Simulation summary

compound, symmetry, method, remark, bulk-to-shear modulus ratio, speed of sound (longitudinal) [km s⁻¹], transverse speed of sound [km s⁻¹], mean sound speed [km s⁻¹], θ_Debye [K], κ_min [W m-1 K-1]
delafossite LuAgO2, -, r2SCAN, -, 3.66, 4.48, 2.00, 2.26, 269, 0.76
triclinic Ca3Y3N5, P-1, r2SCAN, -, 1.55, 6.49, 3.83, 4.24, 492, 1.2
rhombohedral Mg2Au4ZnIn, R-3m, r2SCAN, "metallic, and in good metals electrons carry most of the heat", 5.28, 3.27, 1.27, 1.44, 165, 0.48
orthorhombic CaZn3, Pnma, r2SCAN, "metallic, and in good metals electrons carry most of the heat", 2.04, 4.19, 2.28, 2.54, 285, 0.69
Li2AuSb, F-43m, r2SCAN, "metallic, and in good metals electrons carry most of the heat", 2.41, 3.47, 1.79, 2.01, 230, 0.58
cubic Ni5CoS8, F-43m, r2SCAN, "metallic, and in good metals electrons carry most of the heat", 1.87, 5.76, 3.22, 3.58, 431, 1.1
hexagonal LaIr6Sn4, P-6m2, r2SCAN, "metallic, and in good metals electrons carry most of the heat", 3.15, 4.33, 2.04, 2.30, 258, 0.67
MgGaAlO4, P4122, r2SCAN, -, 1.76, 8.90, 5.06, 5.63, 787, 2.3
orthorhombic Ag5PS4Cl2, Amm2, r2SCAN, -, 5.37, 3.54, 1.37, 1.55, 166, 0.45
rhombohedral ZnMnTe2, R3m, r2SCAN+rVV10, -, 2.73, 3.62, 1.80, 2.02, 194, 0.42
trigonal CsNaZn2P2, P-3m1, r2SCAN, -, 1.44, 4.47, 2.68, 2.97, 307, 0.66
rhombohedral Ti3TeS8, R-3m, r2SCAN+rVV10, -, 1.73, 4.40, 2.52, 2.80, 300, 0.68